First-principles data

Calculations on YCu$_3$Co$_4$O$_{12}$ [#204] (absolute temperature 300 K) with r2SCAN+U yield a lattice thermal conductivity κ$_l$ in the absence of isotopic disorder of 22 W/(m K), a C$_V$ of 3.28 MJ/(m³ K), an anharmonic phonon linewidth as a percentage of phonon frequency (weighted by heat capacity) of 1.8 and a cubic anharmonic force as a percentage of the harmonic force at classical thermal displacements of 13.